| Compound | Symmetry | Case | Functional | Result |
|---|---|---|---|---|
| TlPb2O2Br | P4mm | (110) surface | HSE06, with the vacuum from r2SCAN+rVV10 | surface ionisation energy by HSE06 4.70 eV; surface electron affinity by HSE06 at the most stable face 2.82 eV |
| Pt2Te3 | #11 | - | optB86b-vdW | density 10.30 g/cm³; energy above competing phases 123 meV/atom; states at Fermi level 0.57 per eV per atom |